Calculated properties

Formula	Space group	Theory	Result
Co6Be7Al3 intermetallic	P4/mmm	r²SCAN	unit cell volume (16 atoms) 151.4 Å³
Nb2Mo2Co7Ga4 intermetallic	P-421m	r²SCAN	unit-cell volume (30 atoms) 395.4 Å³
radium silver fluoride RaAg2F8	I-4	r²SCAN	cell volume (44 atoms) 718.5 Å³
lanthanum tungsten oxide La2WO6	I-42m	CHGNet 0.3.0 (machine-learned potential)	unit cell volume (Z = 2) 305.1 Å³
ZrAu3 intermetallic	Pmmn	GGA-PBEsol	unit cell volume 142.2 Å³; number of atoms in the cell 8
HfTi5CN5	P3m1	r2SCAN+D3(BJ)-ATM	cell volume V 118.7 Å³; number of atoms in the cell 12
barium tin tungsten oxide Ba2SnWO6	R3	r²SCAN	cell volume V (hexagonal axes, 30 atoms) 507.0 Å³
Al3PSb2	I-4m2	PET-OMat-S (machine-learned potential)	volume of the conventional unit cell (Z = 2) 321.4 Å³; volume per atom 26.78 Å³